Calculated properties

Q: What does DFT (r2SCAN) give for ScHf3N5 [P21/m]?
A: The magnetic moment per formula unit is 0.00 μB.

Q: What does DFT (PBEsol) give for Mo2VCr2N5 [R3m] (remark: doubtful; another spin order may be lower)?
A: The magnetic moment is 3.91 μB per formula unit.

Task: estimate the r²SCAN+rVV10 result for Na₂La₂Hg₃ [I4/mmm, #139] (remark: the magnetic order is undecided).
Answer: total magnetic moment 0.43 μB per formula unit

Task: estimate the revTPSS result for gamma′-trinickel aluminide.
Answer: magnetic moment 0.81 μB per formula unit

Q: What does DFT (r2SCAN) give for Al₈TaNb₇O₃₂ [P2, #3]?
A: The magnetic moment is 0.00 μB/formula unit.

Q: What does r²SCAN+U give for Ni₂FeO₂(BO₃) [Cmcm, #63]?
A: The magnetic moment is 0.00 μB/formula unit.

Q: What does r²SCAN+rVV10 give for Bi₂I₃Cl₃ [C2/c, #15]?
A: The magnetic moment per formula unit is 0.00 μB.

Q: What does DFT (PBEsol) give for Fe₅Pt₃Ni₄ [Pm, #6] (remark: another spin order may be lower)?
A: The magnetic moment per formula unit is 17.06 μB.

Task: estimate the DFT (r2SCAN) result for Sc₆CuSn₂ [P6̄2m, #189].
Answer: magnetic moment per formula unit 4.4 μB

Task: estimate the r²SCAN+rVV10 result for KNi₂S₃ [R3̄m, #166].
Answer: magnetic moment 0.00 μB per formula unit

Task: estimate the hybrid DFT (HSE06) result for Sr2CrO3H [Immm] (remark: not the ground state).
Answer: magnetic moment 3.00 μB/formula unit

Task: estimate the DFT (r2SCAN) result for Mg8Sr3Er [P-4m2] (remark: another spin order may be lower).
Answer: net magnetic moment 2.75 μB/formula unit

Q: What does hybrid DFT (HSE06) give for CsCoO2 [P212121]?
A: The total spin moment is 0.00 μB per formula unit.

Task: estimate the DFT (PBEsol) result for Zr5ReOs4 [R-3m].
Answer: total magnetic moment 0.00 μB/formula unit

Task: estimate the DFT (r2SCAN) result for MgTi₃O₆ [R3̄, #148].
Answer: net magnetic moment 0.00 μB/formula unit

Q: What does DFT (PBEsol) give for Fe₅Ga [C2/m, #12]?
A: The total spin moment per formula unit is 10.93 μB.